YMgZnGa (F-43m) was studied in r²SCAN, where its modulus of rigidity equals 37.6 GPa, its modulus of elasticity in tension equals 94.6 GPa, its Poisson ratio equals 0.26, its volumetric mass density equals 5.17 g cm⁻³, its bulk modulus of elasticity equals 64.7 GPa and its universal anisotropy index A^U equals 0.08.
Within r²SCAN, Ca2Cu3P4 (Ibam) is found to have a modulus of rigidity of 56.4 GPa, a modulus of elasticity in tension of 139 GPa, a Poisson ratio of 0.23, a volumetric mass density of 4.36 g cm⁻³, a bulk modulus of elasticity of 86.1 GPa and a universal anisotropy index A^U of 0.27.
Within r²SCAN, YZrB4 (Immm) is found to have a modulus of rigidity of 200 GPa, a modulus of elasticity in tension of 451 GPa, a Poisson ratio of 0.13, a volumetric mass density of 5.54 g cm⁻³, a bulk modulus of elasticity of 203 GPa and a universal anisotropy index A^U of 0.08.
Within r2SCAN+U, Na2FeAlO4 (Pc) is found to have a modulus of rigidity of 35 GPa and a modulus of elasticity in tension of 93 GPa.
Within r²SCAN, Mg3TaO2N2 (P4/mmm) is found to have a modulus of rigidity of 163 GPa and a modulus of elasticity in tension of 390 GPa.
CsCuSe2 (Pmmm) was studied in r²SCAN, where its modulus of rigidity equals 10 GPa and its modulus of elasticity in tension equals 28 GPa.
La5AuTe4 (I4/m) was studied in r²SCAN, where its modulus of rigidity equals 27 GPa and its modulus of elasticity in tension equals 70 GPa.
Within r2SCAN+rVV10, PbTi3O7 (P21/m) is found to have a modulus of rigidity of 75 GPa and a modulus of elasticity in tension of 194 GPa.
Within r2SCAN+U, Mn12O7F17 (P1) is found to have a modulus of rigidity of 38.7 GPa, a modulus of elasticity in tension of 103 GPa, a Poisson ratio of 0.33, a volumetric mass density of 4.33 g cm⁻³, a bulk modulus of elasticity of 100 GPa and a universal anisotropy index A^U of 0.97.
Li2Cu5Si4O14 (P-1) was studied in r²SCAN, where its modulus of rigidity equals 51.4 GPa, its modulus of elasticity in tension equals 127 GPa, its Poisson ratio equals 0.24, its volumetric mass density equals 4.10 g cm⁻³, its bulk modulus of elasticity equals 63.4 GPa and its universal anisotropy index A^U equals 2.3.
Cd2SiTe4 (I-4) was studied in r²SCAN, where its modulus of rigidity equals 16 GPa and its modulus of elasticity in tension equals 40 GPa.
NaGaZrO4 (Pmc21) was studied in r²SCAN, where its modulus of rigidity equals 68 GPa and its modulus of elasticity in tension equals 172 GPa.